Simulation summary

Within G0W0@r²SCAN, zinc molybdenum oxide (Zn2Mo3O8) (space group P6_3mc, hexagonal) is found to have a theoretical difference between the direct and fundamental G0W0 band gaps without excitonic effects of 0.00 eV.